DFT results

Compound & Space group & Case & Theory & Remark & Result \\
\hline
AcScIrO$_{6}$ & P312 & - & DFT (r2SCAN) & - & Curie Weiss temperature -136 K \\
amorphous Sn$_{0.44}$Zn$_{0.3}$Si$_{0.14}$In$_{0.12}$O$_{1.64}$ & - & - & r²SCAN+rVV10 & a learned potential made the glass & Cahill-Pohl minimum thermal conductivity at 300 K 0.94 W/(m K); Cahill-Pohl minimum thermal conductivity at high temperature 1.1 W/(m K); longitudinal speed of sound 5.12 km/s; transverse speed of sound 2.59 km/s \\
NiIr$_{4}$Ga$_{5}$ & P4/mmm & - & DFT (r2SCAN) & - & shear modulus 51.2 GPa; Young's modulus 143 GPa; Poisson ratio 0.40; density 14.5 g/cm³; hydrostatic bulk modulus 228 GPa; universal anisotropy index 4.6 \\
Ti$_{8}$CN$_{2}$ & C2/m & - & DFT (r2SCAN) & - & states at the Fermi level per eV per atom of its element (Ti 3d) 0.50; states at the Fermi level per eV per atom of its element (C 2p) 0.042; states at the Fermi level per eV per atom of its element (N 2p) 0.027 \\
Nb$_{2}$VMo$_{2}$ & R$\bar{3}$m & - & DFT (r2SCAN) & - & interband ε2 (3 eV) 18; interband ε2 (5 eV) 18 \\
Ti$_{2}$WGa & P4/mmm & - & Eliashberg theory (on r²SCAN's linear response, with PBEsol's spin-orbit correction) & - & Sommerfeld coefficient γ in r2SCAN, with any correction for spin-orbit coupling 7.44 mJ/(mol K²); superconducting temperature by anisotropic Eliashberg theory in r2SCAN, with any correction for spin-orbit coupling 0.4 K; electron-phonon coupling λ 0.39; superconducting temperature by isotropic Eliashberg theory 0.3 K; London penetration depth without defects in r2SCAN, with any correction for spin-orbit coupling 56 nm; coherence length without defects 1598 nm \\
La3Ga3Al8 & Immm & - & DFT (r2SCAN) & metallic, and in good metals electrons carry most of the heat & bulk over shear modulus 1.48; longitudinal sound speed 5.27 km/s; transverse sound speed 3.14 km/s; mean sound speed 3.47 km/s; Debye temperature 375 K; minimum lattice thermal conductivity 0.84 W/(m K) \\
BaCaPd$_{4}$Sn$_{2}$ & P$\bar{6}$m2 & - & DFT (r2SCAN) & metallic, and in good metals electrons carry most of the heat & bulk over shear modulus 2.07; longitudinal sound speed 3.46 km/s; transverse sound speed 1.88 km/s; mean sound speed 2.09 km/s; Debye temperature 217 K; minimum lattice thermal conductivity 0.49 W/(m K) \\
Ir4PtAl5 & P4/mmm & - & DFT (r2SCAN) & - & computed band gap 0.00 eV \\
Sr$_{3}$IrO$_{6}$ & P2$_{1}$/c & - & r²SCAN+rVV10 & - & density 6.30 g/cm³; energy above competing phases 19 meV/atom; cohesive energy 5.40 eV/atom \\
RbLaO$_{2}$ & R$\bar{3}$m & conduction electrons & r²SCAN + SOC & - & highest power factor over relaxation time (300 K) 11 ×10¹⁰ W/(m K² s); highest power factor over relaxation time (600 K) 32 ×10¹⁰ W/(m K² s); highest power factor over relaxation time (900 K) 60 ×10¹⁰ W/(m K² s) \\
K$_{4}$STe & R$\bar{3}$m & - & PET-OMat-S (machine-learned potential) & - & volume 40.4 Å³/atom \\
AgSc$_{5}$S$_{8}$ & F$\bar{4}$3m & - & hybrid DFT (HSE06) & - & computed band gap 2.41 eV \\
Sr$_{2}$(NO$_{3}$)(OH)$_{3}$ & P$\bar{6}$2m & O-site S, Wyckoff position 3f (0.81, 0, 0) & r²SCAN with HSE06 band edges & further charges may be stable & transition level above valence band (+2/0) 1.54 eV; transition level below conduction band (+2/0) 3.20 eV \\
Ba$_{2}$B$_{6}$O$_{9}$(OH)$_{4}$ & P2$_{1}$ & - & optB86b-vdW & - & formation energy -2.39 eV/atom \\
bixbyite In$_{2}$O$_{3}$ & Ia$\bar{3}$ & pair made of In-site Mo and In-site Hf & DFT (r2SCAN) & Hf_In–Mo_In(+4) may not be converged & lowest energy found relative to the nearest pair (charge +4, 5.08 Å apart) -0.12 eV; lowest energy found relative to the nearest pair (charge +4, 5.13 Å apart) -0.15 eV \\
P substituting for Ge at the interface between GeO$_{2}$ and the Ge(111) substrate & - & at a coverage of 1.79 × 10¹⁴ atoms cm⁻² & hybrid DFT (HSE06) & energies inside the insulator are largely the cost of charging the slab; an idealized interface; this method failed its lab check & energy relative to the main interface site (in place of Ge, in the interior of Ge) 1.23 eV; energy relative to the main interface site (in place of Ge, in the interface) -0.02 eV \\
GdCd4O(BO3)3 & Cm & - & DFT (r2SCAN) & - & energy above hull 6 meV/atom; cohesive energy 5.30 eV/atom; density 6.13 g/cm³ \\
Sm$_{3}$Rh$_{3}$Al & Cmcm & - & DFT (r2SCAN) & - & bulk modulus 102 GPa \\
NiCrSb$_{2}$ & P6$_{3}$/mmc & - & DFT (r2SCAN) & not the ground state & transverse speed of sound in a polycrystal 2.133 km/s; elastic Debye temperature 261.6 K \\
BaNiNpS$_{3}$ & Cmcm & - & DFT (r2SCAN) & - & band centre from the valence band top (filled shells, Np 5f) -1.11 eV; electrons per atom (filled shells, S 3p) 4.8; band centre from the valence band top (filled shells, S 3p) -3.92 eV \\
Li$_{2}$SnCl$_{6}$ & P$\bar{3}$1m & - & hybrid DFT (HSE06) & - & computed band gap 4.32 eV \\
tetragonal LaC2 & I4/mmm & - & DFT (r2SCAN) & - & mean Bader basin volume (La) 20.7 Å³; mean Bader basin volume (C) 15.4 Å³ \\
amorphous Fe55B29Co16 & - & - & DFT (r2SCAN) & a learned potential made the glass & density 7.379 g/cm³; mean coordination 12.025; mean bond length 2.404 Å; formation energy -0.028 eV/atom \\